Simulation summary

[DFT-r2SCAN] La₂MgGaN (P4/mmm): density of states at the Fermi level = 0.27 per eV per atom